Simulation summary

HSE run on IrCuAl4 in C2/m finished: unit cell volume (Z = 2) = 170.6 Å³
GGA-PBE run on Sr2GaVO6 in Fm-3m finished: unit cell volume (Z = 4) = 468.2 Å³
GGA-PBEsol run on Ti4AuZn3 in P4/mmm finished: unit cell volume = 121.9 Å³, number of atoms in the cell = 8
r2SCAN+rVV10 run on VTe4I in P-1 finished: unit cell volume (Z = 2) = 377.4 Å³
PET-OMat-S (machine-learned potential) run on Ni3Si in Fm-3m finished: unit cell volume = 172.2 Å³, number of atoms in the cell = 16
GGA-PBE run on AlAg in R-3m finished: unit cell volume (hexagonal axes, Z = 3) = 101.8 Å³
rev-vdW-DF2 run on CuGeO2 in P4/nmm finished: unit cell volume = 107.1 Å³, number of atoms in the cell = 8
GGA-PBE run on LaYAl2O6 in Fm-3m finished: unit cell volume = 429.4 Å³, number of atoms in the cell = 40, volume per atom = 10.74 Å³
PET-MAD-S 1.6 (machine-learned potential) run on CsLiCdSe2 in P2/m finished: unit cell volume (10 atoms) = 289.3 Å³, volume per atom = 28.93 Å³
r²SCAN run on BaMg2Sn2 in P4/nmm finished: unit cell volume = 588.2 Å³, number of formula units Z = 4, volume per atom = 29.41 Å³
BEEF-vdW run on Mg6Ga3Si2Ge in C2 finished: unit cell volume = 476.9 Å³, number of formula units Z = 2
PET-MAD-S 1.6 (machine-learned potential) run on Ag5Pd3 in C2/m finished: unit cell volume (16 atoms) = 262.9 Å³
r²SCAN run on Ta2Mo in P4/nmm finished: unit cell volume = 103.2 Å³, number of formula units Z = 2
r²SCAN run on Ru7Ge4 in Imm2 finished: unit cell volume (22 atoms) = 314.4 Å³, volume per atom = 14.29 Å³
GGA-PBEsol run on Zr2TaTiSi4 in Pm finished: unit cell volume = 127.9 Å³, number of formula units Z = 1
PET-OMAD-S (machine-learned potential) run on ordered Si0.5Sn0.25Ge0.25 in P-4m2 finished: unit cell volume (4 atoms) = 95.84 Å³
GGA-PBEsol run on TiFe2Ga in Fm-3m finished: unit cell volume = 190.1 Å³, number of formula units Z = 4
rev-vdW-DF2 run on SCl6 in Im-3m finished: unit cell volume (14 atoms) = 353.6 Å³
GGA-PBEsol run on SnGe7Si4 in Cm finished: unit cell volume (Z = 2) = 543.3 Å³
RPBE run on IrCu in P-6m2 finished: unit cell volume (2 atoms) = 27.72 Å³, volume per atom = 13.86 Å³
r2SCAN+rVV10 run on Ho5Bi3 in Pnma finished: unit cell volume = 904.6 Å³, number of atoms in the cell = 32
r2SCAN+rVV10 run on Ga2WN4 in I-4 finished: unit cell volume = 185.8 Å³, number of formula units Z = 2
r²SCAN run on Hf4Zr3N8 in C2/m finished: unit cell volume = 371.4 Å³, number of atoms in the cell = 30
GGA-PBE run on PdTa2S6 in C2/m finished: unit cell volume (18 atoms) = 419.6 Å³
MACE-MPA-0 (machine-learned potential) run on Pb5C4Ge in R3m finished: unit cell volume (hexagonal axes) = 630.2 Å³, number of formula units Z = 3
rev-vdW-DF2 run on SnMoS4 in Pmma finished: unit cell volume = 239.9 Å³, number of atoms in the cell = 12
HSE run on CdAl3SiN5 in P21 finished: unit cell volume = 438.0 Å³, number of formula units Z = 4, volume per atom = 10.95 Å³
r2SCAN+rVV10 run on Cs2AgAuS2 in C2/m finished: unit cell volume = 384.2 Å³, number of atoms in the cell = 12
GGA-PBE run on HfZr3O8 in P-42m finished: unit cell volume = 137.6 Å³, number of formula units Z = 1, volume per atom = 11.47 Å³
DFT-LDA run on Te2Se in R3m finished: unit cell volume (hexagonal axes) = 258.3 Å³, number of formula units Z = 3
GGA-PBE run on Sc2Ni2Sn in P4/mbm finished: unit cell volume (10 atoms) = 172.3 Å³, volume per atom = 17.23 Å³
TM run on LiNbPt2 in P4/mmm finished: unit cell volume = 56.58 Å³, number of formula units Z = 1, volume per atom = 14.14 Å³